| compound | space group | case | theory | remark | result | expt. |
|---|---|---|---|---|---|---|
| Pd2In3 | P-3m1 | - | r2SCAN | - | mean density of states in a window of roughly ±0.2 eV centred on E$_{F}$ 0.280 states/eV per atom; polarization-averaged intraband plasma energy 5.779 eV; free-carrier plasma energy in the ab plane 6.179 eV; unscreened plasma frequency along c 4.880 eV; ρ$_{0λ}$ averaged over transport directions 14.95 10⁻¹⁶ Ω m²; ρ$_{0λ}$ within the basal plane 13.41 10⁻¹⁶ Ω m² | - |
| Sr$_{6}$SiSn$_{2}$ (10$\bar{1}$0) surface | P$\bar{6}$2m, #189 | 22.4-Å-thick slab | LDA | - | electron work function 1.09 eV | - |
| Y$_{2}$CoTiO$_{6}$ | P2$_{1}$/c, #14 | temp. 600 K | r2SCAN+U | - | median mean free path of heat carriers 17 nm; thermal-conductivity-weighted median phonon group velocity 3.5 km s⁻¹; median τ of heat-carrying phonons 3.6 ps | - |
| Ba$_{2}$PrSbO$_{6}$ | Fm$\bar{3}$m, #225 | mobile electrons | r2SCAN with spin–orbit coupling | - | Seebeck coefficient S at T = 300 K and doping concentration 1e+18 cm⁻³ -374 μV/K; Seebeck coefficient S at T = 300 K and doping concentration 1e+19 cm⁻³ -188 μV/K; Seebeck coefficient S at T = 300 K and doping concentration 1e+20 cm⁻³ -97 μV/K; Seebeck coefficient S at T = 300 K and doping concentration 1e+21 cm⁻³ -48 μV/K | - |
| CaHfS3 | Pnma | holes | r2SCAN with spin–orbit coupling | - | Seebeck coefficient S at T = 900 K and doping concentration 1e+18 cm⁻³ 654 μV/K; Seebeck coefficient S at T = 900 K and doping concentration 1e+19 cm⁻³ 457 μV/K; Seebeck coefficient S at T = 900 K and doping concentration 1e+20 cm⁻³ 273 μV/K; Seebeck coefficient S at T = 900 K and doping concentration 1e+21 cm⁻³ 134 μV/K | - |
| ordered HgTe$_{0.25}$S$_{0.75}$ | Pmn2$_{1}$, #31 | holes | r2SCAN with spin–orbit coupling | The undoped crystal's own electrons and holes change the coefficient by 10 μV/K or more up to 10¹⁹ per cm³ at 300 K, up to 10²⁰ at 600 K and up to 10²⁰ at 900 K, and the second set's often at heavier doping and lower temperature too. Those values, of which some even have their sign reversed, hang on the gap, and on giving electrons and holes the same relaxation time. r2SCAN usually makes a gap too narrow | highest power factor normalised by the relaxation time at 300 K 6.5 ×10¹⁰ W/(m K² s); highest power factor normalised by the relaxation time at 600 K 20 ×10¹⁰ W/(m K² s); highest power factor normalised by the relaxation time at 900 K 32 ×10¹⁰ W/(m K² s) | - |
| LuNiSi2 | Cmcm | - | r2SCAN | - | wavelength of the reflectance dip 660 nm; reflectivity at the dip wavelength 45 % | - |
| Rb$_{2}$PbI$_{4}$ | C2/m, #12 | - | PBEsol | - | polycrystalline shear wave velocity 1.143 km s⁻¹; θ$_{D}$ from the mean sound velocity 107.6 K | - |
| tetragonal strontium hafnate | I4/mcm, #140 | +2% isotropic strain within the (001) plane | r2SCAN | - | strain energy per atom 10.49 meV per atom; average of the two in-plane principal stresses (tension taken as positive) 5.971 GPa | - |
| Cr$_{2}$PaSbO$_{8}$ | I$\bar{4}$m2, #119 | - | r2SCAN+U | - | hole eff. mass (ab plane) 1.5 m₀; c-axis hole effective mass 1.2 m₀ | - |
| SnS (tin(II) sulfide) | P2$_{1}$3, #198 | - | r2SCAN+rVV10 | - | E$_{f}$ -0.40 eV atom⁻¹ | SnS (Pnma): formation enthalpy -100.42 kJ/mol (298 K) |
| amorphous Al43Ge29P19Si9 oxide | - | - | r2SCAN | a learned potential made the glass | ε(0) 6.343 | - |
| Pb$_{2}$TiO$_{4}$ | Pnma, #62 | mobile electrons | r2SCAN with spin–orbit coupling | - | highest power factor normalised by the relaxation time at 300 K 8.0 ×10¹⁰ W/(m K² s); highest power factor normalised by the relaxation time at 600 K 16 ×10¹⁰ W/(m K² s); highest power factor normalised by the relaxation time at 900 K 21 ×10¹⁰ W/(m K² s) | - |
| 4H-SiC | P63mc | gap: own, wavelength: 248, period: 100, width: 30, height: 150 | r2SCAN with the gap of ABINIT's r2SCAN, with independent particles | - | real part of the film's complex refractive index at 248 nm 3.44; extinction coefficient κ of the film at a wavelength of 248 nm 0.25 | - |
| RbGeH | P2$_{1}$/m, #11 | - | r2SCAN+rVV10 | - | mean Bader effective charge Q$_{B}$ of Rb 0.74 e; mean Bader effective charge Q$_{B}$ of Ge -0.26 e; mean Bader effective charge Q$_{B}$ of H -0.48 e | - |
| CuV$_{2}$S$_{4}$ | F$\bar{4}$3m, #216 | double counting: fixed, kelvin: 600 | PBEsol+DMFT at 600 K with a fixed double counting | - | spectral weight on magnetic ions normalised to the total at the poorer edge of the DMFT energy gap, assigned 0 if there is no gap or a broad band sets it 0.00 % | - |